compound & symmetry & system & method & result & lab value \\
\hline
Fe5GaGe2 & I4/mmm & - & r2SCAN meta-GGA & elastic tensor component C11 263 GPa; elastic tensor component C12 48.7 GPa; elastic tensor component C13 97.5 GPa; elastic tensor component C33 196 GPa; elastic tensor component C44 68.5 GPa; elastic tensor component C66 28.2 GPa & - \\
BeAl2SiN4 & I-42m & Si vacancy (VSi) & r2SCAN with HSE06 band edges & unpaired-electron count n_unp at a net charge of -3 1; unpaired-electron count n_unp at a net charge of -4 0.00 & - \\
6R-TaS2 & R3m & - & r2SCAN+rVV10 & formation enthalpy -1.2 eV/atom & TaS2 (hexagonal): formation enthalpy = -354 kJ/mol (298 K) \\
Li3Cu2Br6 & R-3m & - & r2SCAN+rVV10 & atomic volume 21 Å³ per atom & - \\